r2SCAN+rVV10 run on C4H6CaN6O8P2 [P21/c] finished: specific isochoric heat capacity c_v at T = 298 K = 0.865 kJ/(kg K)
DFT-r2SCAN run on LiAsO3 (lithium metaarsenate) [#15] finished: specific isochoric heat capacity c_v at T = 298 K = 0.686 kJ/(kg K)